When MnZn5 (Cmmm) is calculated with DFT (r2SCAN), the max. atomic-sphere spin moment m_s is 3.57 μB.

When orthorhombic FrYMnSe3 (Cmcm, No. 63) is calculated with r2SCAN+rVV10, the max. atomic-sphere spin moment m_s is 4.14 μB.

We ran r2SCAN+U on Cs4Ni3F10 (Cmce) and found that its max. atomic-sphere spin moment m_s is 1.73 μB, its average spin splitting in the highest 1 eV of occupied states is 0.002 eV, its splitting between spin-up and spin-down bands averaged over the bottom 1 eV of empty states is 0.00 eV and its ΔE (lowest non-altermagnetic order minus lowest altermagnetic order) is 0.0 meV per magnetic atom.

When tetragonal CrFePd4 (P4/mmm, No. 123) is calculated with DFT (r2SCAN), the max. atomic-sphere spin moment m_s is 3.35 μB.

When monoclinic SrCaCuO3 (C2/m, No. 12) is calculated with r2SCAN+U, the max. atomic-sphere spin moment m_s is 0.54 μB.

When orthorhombic KAuNpTe3 (Cmcm, No. 63) is calculated with r2SCAN+rVV10, the max. atomic-sphere spin moment m_s is 3.36 μB.

We ran DFT (r2SCAN) on tetragonal Ni6AlSb (P4/mmm, No. 123) and found that its max. atomic-sphere spin moment m_s is 0.20 μB.

When orthorhombic UMoB4 (Pbam, No. 55) is calculated with DFT (r2SCAN), the max. atomic-sphere spin moment m_s is 1.46 μB and the ΔE (lowest non-altermagnetic order minus lowest altermagnetic order) is -33 meV per magnetic atom.